Computed values

AgMnF4 (space group No. 14)
functional: r2SCAN+U
F_vib including zero-point energy at 50 K: 45 meV per atom
F_vib including zero-point energy at 100 K: 41 meV per atom
F_vib including zero-point energy at 200 K: 25 meV per atom
F_vib including zero-point energy at 298 K: -1 meV per atom
F_vib including zero-point energy at 600 K: -121 meV per atom
F_vib including zero-point energy at 1000 K: -337 meV per atom